Calculated properties

formula & space group & theory & result \\
\hline
Fe11Si5 & Pm-3m & HSE06 & DOS within ~0.4 eV of EF 0.425 states/eV per atom; largest atomic spin magnetic moment 2.944 Bohr magnetons \\
TiV2Ge2 & P4/mbm & r2SCAN+rVV10 & DOS within ~0.4 eV of EF 0.512 states/eV per atom \\